Computed values

With PBE0, we obtain for Sr2Ta2O7 (Fd-3m) an electronic dielectric constant of 4.19, a lowest optical phonon frequency at Γ of 50 cm^-1 and a maximum phonon frequency ω_max at Γ (with NAC) of 878 cm^-1.
With r²SCAN+U, we obtain for CaCrP₄O₁₂ (C2/c) an electron effective mass along a direction 12° from [001] of 38 m0 and an electron effective mass at 12° from the normal to the bc plane of 49 m0.
With r²SCAN+rVV10 with HSE06 band edges, we obtain for a Te vacancy in Ga₂TeS₂ (I4₁md) (at the defect's most favorable μ limit) (remark: further charges may be stable) a formation energy with the Fermi level at midgap of 2.11 eV.
Calculations on C2/m MgV2O6(001) on P63/mmc MoSe2(0001) with r²SCAN+rVV10 with HSE06 band edges yield an Ev(film) - Ev(substrate) of -2.72 eV and an Ec(film) - Ec(substrate) of -0.144 eV.
Calculations on Ni₅Pt₂Cu (I4/mmm) with r2SCAN yield an unscreened intraband plasma energy of 5.74 eV, a minimum unscreened plasma energy over polarizations of 5.21 eV, a −ε′/ε″ (633 nm) of 0.83, a solar energy absorption of an opaque layer of 26 %, a T_lum (film thickness 10 nm) of 22 % and a hyperbolic window width of 0.00 eV.
Calculations on Bi2NiAlO6 (R3) with r2SCAN yield a Néel temperature of 60 K, a magnetic ordering temperature in the mean-field approximation of 78 K and a Curie-Weiss temperature θCW of -82 K.
Calculations on Ag₃InHfTe₄ (P4̄3m) with r²SCAN+rVV10 yield a VBM-referenced center of mass of the occupied Hf 5d partial DOS of -2.35 eV, an electron occupation of the 5s subshell per tellurium atom of 1.8, a VBM-referenced center of mass of the occupied Te 5s partial DOS of -11.03 eV, an electron occupation of the 5p subshell per tellurium atom of 4.5 and a VBM-referenced center of mass of the occupied Te 5p partial DOS of -2.50 eV.
With r²SCAN+rVV10 with HSE06 band edges, we obtain for a native Te interstitial in rhombohedral Bi₂Te₃ (R3̄m) a ZPL position for electron capture by a center of charge +1 of 0.62 eV, a lattice relaxation energy for electron capture by the +1 charge state of 0.27 eV, a mean energy of the phonons coupled to electron capture by a center of charge +1 of 10 meV, a lower bound on the HR factor for electron capture at charge +1 of 27.8, a classical barrier for nonradiative electron capture in the +1 charge state of 0.12 eV and a peak photon energy emitted if electron capture by the +1 charge state is radiative of 0.36 eV.